With r²SCAN+SOC, we obtain for tetragonal Au4Cu (I4/mmm) (remark: doubtful) a density of states within about 0.4 eV of the Fermi level of 0.260 states/eV per atom.

Calculations on trigonal SScY (P3m1) with r2SCAN yield a nearest neighbours (Sc–S) of 2.60 Å and a nearest neighbours (Y–S) of 2.75 Å.

With r2SCAN, we obtain for orthorhombic AgGaSn (Imm2) an interband ε2 (0.5 eV) of 95, an interband ε2 (0.75 eV) of 54, an interband ε2 (1 eV) of 43, an interband ε2 (1.25 eV) of 53, an interband ε2 (1.5 eV) of 38 and an interband ε2 (2 eV) of 26.

With r²SCAN+rVV10, we obtain for monoclinic Ag2Ge2RuS5 (P21) a density of 5.28 g/cm³, an energy above competing phases of 88 meV/atom, a cohesive energy of 3.97 eV/atom and a states at Fermi level of 0.11 per eV per atom.

With r2SCAN, we obtain for monoclinic GaIn2Y2 (C2/m) a mean interband ε2 from 800 to 2500 nm of 29.

With r²SCAN+U+rVV10, we obtain for RbMnBr3 (P63/mmc) a mean spins with what they induce (Mn) of 5 μB.

With r2SCAN, we obtain for trigonal MnO6TeTl (P312) a reflectance (450 nm) of 23 %, a reflectance (550 nm) of 15 %, a reflectance (633 nm) of 23 % and a reflectance (650 nm) of 23 %.

With r2SCAN, we obtain for orthorhombic B4Fe2Mo (Immm) a largest atomic moment of 1.92 μB, a magnetisation of 0.00 T, a size of the spin polarisation at Fermi level of 0.00 % and a lead of parallel spins over the best other order of -86 meV per magnetic atom.

With HSE06, we obtain for orthorhombic Br3RbYb (Pnma) a calculated least direct gap of 3.06 eV, a calculated band gap with spin-orbit coupling of 2.42 eV and a calculated least direct gap with spin-orbit coupling of 2.42 eV.

Calculations on Ti5P2Te4 (R-3m) with r²SCAN+rVV10 yield a shear modulus of 36.8 GPa, a Young's modulus of 92.2 GPa, a Poisson ratio of 0.25, a density of 5.99 g/cm³, a hydrostatic bulk modulus of 58.6 GPa and a universal anisotropy index of 0.98.

With r2SCAN, we obtain for Ti at the Ga position next to Be at the Ga position in monoclinic gallium sesquioxide a lowest energy found relative to the nearest pair (charge 0, 4.47 Å apart) of 0.33 eV.

With HSE06, we obtain for F on O's site next to F on O's site in rutile TiO2 (P42/mnm) (remark: sensitive to the host's soft mode; shallow levels aren't counted) a highest stable charge of 2 e and a lowest stable charge of 0 e.